| formula | space group | functional | result |
|---|---|---|---|
| NiZnAs2Te2 | Pmn21 | DFT-LDA | volume of the unit cell 288.5 Å³; number of formula units Z 2 |
| In$_{2}$Ga$_{2}$Sb$_{3}$P | No. 160 | r2SCAN+D4 | volume of the unit cell (hexagonal axes) 703.5 Å³; number of atoms in the cell 24 |
| TiAgCuAl | No. 99 | EAM (force field) | volume of the unit cell 64.54 Å³; number of atoms in the cell 4 |
| B2 HfRu | - | WC | volume of the unit cell (Z = 1) 33.19 Å³ |
| AgIn$_{2}$SbTe$_{2}$ | No. 119 | r2SCAN+rVV10 | volume of the unit cell 407.6 Å³; number of formula units Z 2 |
| GaAl3Sb3As | Pm | GGA-PBEsol | volume of the unit cell (8 atoms) 220.3 Å³; volume per atom 27.53 Å³ |
| lacunar spinel AlV$_{4}$S$_{8}$ | No. 216 | revPBE+D3 | volume of the unit cell 843.4 Å³; number of atoms in the cell 52 |
| Cu2AlTeSe2 | Cmc21 | r2SCAN+D3(BJ) | volume of the unit cell (Z = 4) 540.9 Å³ |
| Nb$_{7}$W | No. 139 | r2SCAN meta-GGA | volume of the unit cell (16 atoms) 283.2 Å³; volume per atom 17.70 Å³ |
| B2 CaCd | No. 221 | r2SCAN meta-GGA | volume of the unit cell 55.59 Å³; number of atoms in the cell 2 |
| La6OsTe2 | P-62m | r2SCAN+rVV10 | volume of the unit cell 274.1 Å³; number of formula units Z 1; volume per atom 30.46 Å³ |
| LiSbTe2 | P4mm | r2SCAN meta-GGA | volume of the unit cell 118.9 Å³; number of formula units Z 1; volume per atom 29.72 Å³ |
| Co$_{7}$GeSi$_{6}$ | No. 123 | GGA-PBEsol | volume of the unit cell (Z = 1) 149.5 Å³ |
| LiPdH | No. 99 | r2SCAN meta-GGA | volume of the unit cell (Z = 2) 58.80 Å³ |
| Ag2GaBTe4 | I-4 | GGA-PBEsol | volume of the unit cell 425.6 Å³; number of formula units Z 2 |
| Ti$_{3}$Zn$_{2}$Ga | No. 164 | PET-OMat-S (machine-learned potential) | volume of the unit cell (6 atoms) 93.80 Å³ |
| Ga$_{2}$SeS | No. 186 | HSE06+D3 | volume of the unit cell 178.2 Å³; number of formula units Z 2 |
| LiAlSi$_{2}$O$_{6}$ | No. 15 | r2SCAN meta-GGA | volume of the unit cell (Z = 4) 389.6 Å³; volume per atom 9.740 Å³ |
| HgSbSe2 | R-3m | r2SCAN meta-GGA | volume of the unit cell (hexagonal axes) 310.7 Å³; number of formula units Z 3; volume per atom 25.89 Å³ |
| hexagonal Y$_{2}$O$_{3}$ | No. 164 | PET-OMat-S+D3(BJ) (machine-learned potential) | volume of the unit cell 67.29 Å³; number of atoms in the cell 5 |
| ZrV$_{3}$N$_{4}$ | No. 221 | r2SCAN meta-GGA | volume of the unit cell 77.44 Å³; number of atoms in the cell 8 |
| Li$_{2}$TlCa$_{4}$InO$_{8}$ | No. 3 | r2SCAN+rVV10 | volume of the unit cell (Z = 1) 199.0 Å³ |
| HgGa$_{4}$Bi$_{4}$Te | No. 160 | PET-OMat-S (machine-learned potential) | volume of the unit cell (hexagonal axes) 1036 Å³; number of atoms in the cell 30 |
| TaW$_{2}$Mo$_{3}$ | No. 123 | TPSS | volume of the unit cell (6 atoms) 96.52 Å³ |